We ran HSE06 on MnBAsO in Pmc21 and found that its net magnetic moment is 0.00 μB per formula unit. When Ni2Se in Cmcm is calculated with r²SCAN (remark: the magnetic order is undecided), the net magnetic moment is 1.00 μB per formula unit. We ran r²SCAN on Al₃Ba in No. 141 and found that its net magnetic moment is 0.00 μB per formula unit. We ran r2SCAN+rVV10 on Zn₅CaSr₃Na₂Si₅ in No. 160 and found that its net magnetic moment is 0.00 μB per formula unit. We ran r²SCAN on MnCd₂O₄ in No. 139 and found that its net magnetic moment is 0.00 μB per formula unit. We ran revTPSS on Cu₃MgO₆H₆Cl₂ in No. 164 and found that its net magnetic moment is 3.00 μB per formula unit. When CdClF in No. 62 is calculated with r2SCAN+D4, the net magnetic moment is 0.00 μB per formula unit. We ran HSE06+D3 on CaP in No. 189 and found that its net magnetic moment is 0.00 μB per formula unit. We ran r²SCAN on Cd4Mn2O7 in Cmce and found that its net magnetic moment is 0.00 μB per formula unit. When Ti₃MgLa₂Ba₂O₁₂ in No. 166 is calculated with r²SCAN, the net magnetic moment is 0.00 μB per formula unit. We ran r2SCAN+U on NpY₂Ba₃O₉ in No. 71 and found that its net magnetic moment is 0.00 μB per formula unit. We ran r2SCAN+rVV10 on IrSrSi in No. 129 and found that its net magnetic moment is 0.00 μB per formula unit.